Q: What does r2SCAN+rVV10 give for AlPSe4 (space group I222, No. 23)?
A: The cV(298 K) is 0.358 J g⁻¹ K⁻¹.

Task: estimate the r2SCAN+rVV10 result for CrPSe4 (space group C2/m, No. 12).
Answer: cV(298 K) 0.342 J g⁻¹ K⁻¹

Task: estimate the DFT (r2SCAN) result for Ba2MoO3F4 (space group Cc, No. 9).
Answer: cV(298 K) 0.422 J g⁻¹ K⁻¹

Q: What does DFT (r2SCAN) give for SrBiCuS3 (space group P21/m)?
A: The cV(298 K) is 0.311 J g⁻¹ K⁻¹.